DFT results

formula & space group & case & functional & E_form (EF at midgap) [eV] \\
\hline
barium metatantalate & P-31m & V(O) center, at the allowed chemical potentials that minimize its formation energy & r2SCAN with HSE06 band edges & 0.41 \\
HgCd3Te4 & P-43m & In on Cd's site, in the growth that favours it most & r2SCAN+rVV10 with HSE06 band edges & -0.02 \\
lanthanum diarsenide & Cc & P(As) center, 4a site (0.32, 0.37, 0.97), most favorable growth conditions for the defect & r2SCAN with HSE06 band edges & 0.09 \\
W2Se3S & P-6m2 & V(Se) center, Wyckoff position 2g (0, 0, 0.19), chemical potential limit giving the lowest defect formation energy & r2SCAN+rVV10 with HSE06 band edges & 2.06 \\